Computed values

Calculations on Pd4Mn4Ge (space group I4/mmm, #139) with HSE06 (remark: not the ground state) yield a volume of the conventional unit cell of 279.3 Å³, a number of atoms in the cell of 18 and a volume per atom of 15.52 Å³.
Calculations on cobalt pyrovanadate (Co2V2O7) (space group C2/m, #12) with SevenNet-0 (machine-learned potential) yield a volume of the conventional unit cell (22 atoms) of 274.3 Å³ and a volume per atom of 12.47 Å³.
With HSE06, we obtain for YLF (YLF) a volume of the conventional unit cell of 288.0 Å³ and a number of formula units Z of 4.
With MACE-MPA-0 (machine-learned potential), we obtain for zincblende tungsten carbide a volume of the conventional unit cell (Z = 4) of 100.3 Å³.